Simulation summary

Calculations on CsEu(NH2)3 (space group C2/c, monoclinic) with r²SCAN yield a calculated band gap of 0.00 eV.
Calculations on an As-site vacancy (V(As)) in In4AsP3 (space group P-43m, cubic) (in the growth limit that most favours this defect) with r2SCAN+rVV10 with HSE06 band edges (remark: further charges may be stable) yield a defect formation energy with EF halfway between the VBM and CBM of 2.07 eV.
Calculations on the Ca-In-Sn compound Ca2InSn5 (space group Pbam, orthorhombic) with r²SCAN yield a DOS at the Fermi level (SOC included) of 0.45 per eV per atom.
With r²SCAN, we obtain for the cesium zinc tin sulfide Cs2Zn3Sn2S8 (space group C2, monoclinic) a formation energy from the elements of -0.89 eV per atom.
With r2SCAN+rVV10, we obtain for Rb4AuBr3 (space group Cmmm) a hole eff. mass (c direction) of 1.5 m_0 and a hole effective mass along [010] of 23 m_0.
Calculations on a (110)-oriented surface of magnesium mercury selenide Mg3HgSe4 (space group Pmn21, orthorhombic) (top layer MgSe, then MgSe and MgSe, from the bulk band edges) with HSE06 yield an E_vac − E_CBM of 3.91 eV.
Calculations on the Sr-Hf-Zn compound SrHfZn3 (space group R-3m, rhombohedral) with r2SCAN+rVV10 yield a bulk modulus K of 49 GPa.
With r²SCAN, we obtain for ScAu3 (space group Pmmn) an ωp of 4.8 eV, a ⟨v_F²⟩^(1/2) of 0.66 ×10⁶ m/s, a logarithmic moment ωln of the Eliashberg function of 10 meV, a coupling-weighted RMS phonon energy of 14 meV, a λ⟨ω²⟩ of 60 meV² and a median phonon energy weighted by α²F(ω)/ω of 9.0 meV.